Calculated properties

When Zr6CBi [R-3] (on the lattice of Zr6CSb) is calculated with SevenNet-0 (machine-learned potential), the elastic constant C44 is 10.64 GPa, the Poisson's ratio (Hill average) is 0.414, the longitudinal speed of sound in a polycrystal is 3.586 km/s, the transverse speed of sound in a polycrystal is 1.370 km/s and the elastic Debye temperature is 167.3 K.
When Bi1 Rb3 Te6 Tm2 [C2/m, No. 12] is calculated with r2SCAN+rVV10 shifted to the HSE06 gap (remark: 4f levels left out), the onset of direct absorption at 1 per μm is 2.98 eV, the calculated onset above band gap is 0.24 eV, the onset of direct absorption at 10 per μm is 2.98 eV, the direct absorption at 589 nm is 0.00 per μm and the efficiency of an ideal solar cell 0.5 μm thick by direct absorption is 4.3 %.
We ran PBEsol+SOC on Bi2 Sb1 Te1 [R-3m, No. 166] and found that its electron phonon coupling lambda is 0.74, its three lowest branches share of lambda is 32 %, its superconducting temperature is 2.5 K, its superconducting temperature anisotropic is 2.6 K, its superconducting temperature by McMillan's formula is 2.7 K and its superconducting temperature by Allen and Dynes formula is 2.8 K.
We ran r2SCAN+SOC on La1 S1 Se1 Tl1 [R3m, No. 160] and found that its valence spin splitting is 0.00 meV and its conduction spin splitting is 240 meV.
We ran optPBE-vdW on caesium nickel bromide [P63/mmc, No. 194] and found that its largest spin moment on one atom is 1.378 μB.
When tricalcium tungstate [C2/m, No. 12] is calculated with r²SCAN, the nearest neighbours (W–O) is 1.92 Å and the nearest neighbours (Ca–O) is 2.26 Å.
When Mg2 P2 Rh5 Sn1 [P4/mbm, No. 127] is calculated with r²SCAN, the formation energy is -0.72 eV/atom.
We ran PET-OMat-S (machine-learned potential) on GaAl2As3 [Pmn21] and found that its bulk modulus is 64 GPa.
When Ag2 Pd1 Sr4 [C2/m, No. 12] is calculated with r²SCAN, the electrons per atom (filled shells, Pd 4d) is 9.8, the band centre from the Fermi level (filled shells, Pd 4d) is -2.81 eV, the electrons per atom (filled shells, Ag 4d) is 9.9 and the band centre from the Fermi level (filled shells, Ag 4d) is -4.97 eV.
When C8H26Al2N4 [P-1, No. 2] is calculated with r2SCAN+D3(BJ) (remark: doubtful: the cell isn't fully relaxed), the mean electron effective mass is 1.11 m_e.
We ran r2SCAN+rVV10 on CuAu-ordered Ga2SbAs [P-4m2, No. 115] and found that its distance to the next valence band is 0.00 eV.
When W3MoS4O4 [Pm] is calculated with HSE06+D3(BJ), the calculated band gap is 1.26 eV.